First-principles data

At the PBEsol+DMFT level, MoCrP4 (Cm) shows a γ of 4.650 mJ/(mol K²).
At the PBEsol+DMFT level, intermetallic MoPt2 (I4/mmm) shows a γ of 5.400 mJ/(mol K²).